Computed values

crystal  space group  theory  result
Ag2 Ga1 In1 Se2 Te2  C2  r²SCAN  cell volume V 469.3 Å³; number of atoms in the cell 16
Cl1 Mo1 Na3 O4  P4/nmm  r2SCAN+rVV10  unit cell volume 289.1 Å³; number of atoms in the cell 18; volume per atom 16.06 Å³
YCoSn3  Cmmm  r²SCAN  conventional cell volume 461.2 Å³; number of formula units Z 4; volume per atom 23.06 Å³
Hf3 N4 Rb1  P6_3mc  r²SCAN  volume of the unit cell (16 atoms) 220.2 Å³; volume per atom 13.76 Å³